Calculated properties

Within HSE06, C15H9N [#43] is found to have a calculated lowest direct bandgap of 3.41 eV and a calculated band gap including spin-orbit coupling of 2.95 eV.

A sheet of FePb2C6N6 [P-3] (2 layers) was studied in rVV10, where its cleavage energy equals 0.90 J/m².

GeS6Ta3 [#193] was studied in r²SCAN, where its stiffness coefficient c11 equals 198 GPa, its stiffness coefficient c12 equals 51.7 GPa, its stiffness coefficient c13 equals 24.2 GPa, its stiffness coefficient c33 equals 108 GPa and its stiffness coefficient c44 equals 36.5 GPa.

Within r²SCAN, EuPdSi3 [#107] is found to have an electric field gradient (EFG) Vzz at europium nuclei of 2.96 ×10²¹ V/m², a europium electric field gradient (EFG) asymmetry parameter of 0.08, a modulus of the europium nuclear quadrupole coupling e²Qq/h of 64.7 MHz, a highest NQR transition frequency for Eu of 19.4 MHz, an electric field gradient (EFG) Vzz at palladium nuclei of -2.08 ×10²¹ V/m² and a palladium electric field gradient (EFG) asymmetry parameter of 0.03.

4H-S2Sn [#186] (uniaxial [11-20] strain of -3.6%, laterally clamped) was studied in PET-OMat-S+D3(BJ) (machine-learned potential), where its energy difference ΔE with respect to the unstrained lattice equals 12.92 meV/atom and its longitudinal stress in uniaxial tension (+) or compression (−) equals -5.279 GPa.

BiBr6Yb [#146] was studied in r2SCAN+rVV10, where its occupation n_4p per Br atom equals 5.3 and its centroid of the occupied Br 4p PDOS (E_VBM = 0) equals -1.48 eV.

Within HSE12s, NpS [Fm-3m] (+0.8% biaxial strain in the (001) plane) (remark: doubtful: the cells may be in different spin or electronic states, so their differences needn't come from the stated change) is found to have a net magnetic moment μ of 2.06 Bohr magnetons per atom.

Bi3Hg4K [#123] (-4.5% biaxial strain in (001), no Poisson relaxation) was studied in PBEsol, where its energy difference ΔE with respect to the unstrained lattice equals 42.66 meV/atom and its average in-plane normal stress (+ tensile, − compressive) equals -5.356 GPa.

Within r²SCAN, AlCuMg2Se4 [#121] is found to have a bulk modulus B0 of 58 GPa.

Cr4Sn [I4/m] was studied in SCAN, where its density of states within about 0.4 eV of the Fermi energy equals 0.649 states/eV per atom.

Within r2SCAN+rVV10, HfMo2(111) on an AlTi4N3(0001) substrate is found to have an interfacial work of separation of 5.84 J/m², a shortest film–substrate distance of 2.79 Å and a work function of the film minus that of the substrate of 0.0681 eV.

Ba2F6Mn [#139] was studied in HSE06, where its calculated energy gap equals 5.14 eV.

Within r2SCAN+rVV10, Pb2S3Sr [#71] is found to have a calculated spin-orbit-corrected direct band-gap energy of 1.08 eV.

Sc6RhAs2 [P-62m] was studied in PBEsol, where its elastic constant C33 equals 127.1 GPa, its elastic constant C44 equals 62.71 GPa, its Poisson's ratio (Hill) equals 0.291, its polycrystalline longitudinal sound velocity equals 5.509 km s⁻¹, its shear sound speed (polycrystalline) equals 2.991 km s⁻¹ and its elastic Debye temperature θD equals 369.2 K.

Within r²SCAN, Cu5TiZn6 [#71] is found to have a N(EF) of 0.30 per eV per atom.

La11CuIn8Ga12O48 [P1] was studied in r2SCANh, where its net magnetic moment μ equals 0.00 Bohr magnetons per atom.

Within r²SCAN, MgPd12Zr3 [#123] is found to have an average volume per atom of 15.8 Å^3/atom.

Within LDA, MgGa2SiN4 [I-42m] is found to have a formation enthalpy of -1.16 eV per atom.

Within PBEsol, C3Cr2Ta2 [#12] (remark: without LO-TO splitting) is found to have a highest-frequency Γ mode without LO–TO splitting of 780 cm^-1.

Within r²SCAN, Al25Si12.5O62.5 glass (at.%) (remark: a learned potential made the glass) is found to have a calculated gap including band-tail states of 4.60 eV.

P2Pd7Zn [#139] was studied in r²SCAN, where its PDOS(EF) of palladium 4d orbitals per eV per atom of Pd equals 0.26, its PDOS(EF) of zinc 3d orbitals per eV per atom of Zn equals 0.009 and its PDOS(EF) of phosphorus 3p orbitals per eV per atom of P equals 0.49.

Within r²SCAN, La6Al2SiS14 [P3] is found to have an electron–LO-phonon coupling constant αe of 1.98, an electron polaron binding energy of 69 meV, an effective mass of the electron polaron of 1.3 m0, an αh of 1.94, an Eb (hole polaron) of 69 meV and a hole polaron effective mass of 1.3 m0.

HfNi6Ge4 [P-6m2] was studied in r²SCAN, where its color coordinate L* equals 76, its a* (CIELAB colour) equals 2, its CIE 1976 b* coordinate equals 5 and its metric chroma C*ab equals 6.

Al2O6Se [#58] (at a temperature of 300 K) was studied in r²SCAN, where its phonon thermal conductivity equals 27 W/m·K, its lattice thermal conductivity κl in the absence of isotopic disorder equals 28 W/m·K, its κL at 100 nm grain size equals 15 W/m·K, its lattice component of thermal diffusivity equals 9.6 mm²/s, its CV equals 2.82 MJ/(m³ K) and its Cv-weighted anharmonic phonon linewidth as % of frequency equals 0.75.

AsCd3Cl3 [#62] was studied in r2SCAN+rVV10, where its rigidity modulus equals 11 GPa and its tensile modulus equals 29 GPa.

Within HSE06 + SOC, Bi2Pb2Se5 [#164] is found to have a σ/τ (undoped, 300 K) of 0.0020 ×10¹⁸ per Ω m s, a σ/τ (undoped, 600 K) of 0.13 ×10¹⁸ per Ω m s and a σ/τ (undoped, 900 K) of 0.73 ×10¹⁸ per Ω m s.

Within HSE06, Mg3Se5TeZn3 [#156] is found to have a strong-absorption onset (α = 10 μm⁻¹) of 3.820 eV, a reflectivity at 589 nm of 17.65 %, a RI at 589 nm of 2.449, an imaginary refractive index (589 nm) of 0.013, a RI at 193 nm of 2.454 and an imaginary refractive index (193 nm) of 1.823.

Ca2Mg2In2N [I41/amd] was studied in r²SCAN, where its modulus of the magnesium nuclear quadrupole coupling e²Qq/h equals 12.4 MHz, its highest NQR transition frequency for Mg equals 3.71 MHz, its electric field gradient (EFG) Vzz at indium nuclei equals -5.66 ×10²¹ V/m², its indium electric field gradient (EFG) asymmetry parameter equals 0.01, its modulus of the indium nuclear quadrupole coupling e²Qq/h equals 106 MHz and its highest NQR transition frequency for In equals 17.6 MHz.

Within r²SCAN, the (-111) surface of NdCuW2O8 [P-1] (ending in O over O) (remark: 4f levels left out) is found to have an average surface stress (fxx + fyy)/2 (positive in tension) of 1.4 N/m.

Within r2SCAN + SOC, positive charge carriers (holes) in LuS2Tl [#166] is found to have an absolute Seebeck coefficient S(T = 600 K) at doping level N = 1e+18 cm⁻³ of 476 μV K⁻¹, an absolute Seebeck coefficient S(T = 600 K) at doping level N = 1e+19 cm⁻³ of 282 μV K⁻¹ and an absolute Seebeck coefficient S(T = 600 K) at doping level N = 1e+20 cm⁻³ of 115 μV K⁻¹.

Within r2SCAN+U and HSE06, NbVO4 [Cmm2] is found to have a maximum polar LO phonon wavenumber of 822 cm^-1.

Within r²SCAN, La3Mn2N3Si2 [#139] is found to have a dNN(Si–N) of 1.76 Å, a dNN(Mn–Si) of 2.41 Å and a dNN(La–N) of 2.47 Å.